| compound | symmetry | case | theory | result |
|---|---|---|---|---|
| AcHgO6I | P312 | - | r2SCAN | lowest optical-branch frequency at the BZ center (negative for an imaginary mode) -30.92 1/cm; average electronic part of the relative permittivity 3.831; mean long-wavelength refractive index 1.957; extraordinary minus ordinary refractive index -0.146 |
| Li3H3As2 | Pm, no. 6 | - | r2SCAN | lowest optical-branch frequency at the BZ center (negative for an imaginary mode) -210.4 1/cm; average electronic part of the relative permittivity 4.397; mean long-wavelength refractive index 2.097 |
| ordered ZnSe0.6S0.2Te0.2 | Cm, no. 8 | biaxial ε_∥ = +2%, (001) plane | PBEsol | lowest optical-branch frequency at the BZ center (negative for an imaginary mode) 50.59 1/cm |
| ScMgPt2Al | I-4m2, no. 119 | - | SevenNet-0 (machine-learned potential) | lowest optical-branch frequency at the BZ center (negative for an imaginary mode) 35.18 1/cm |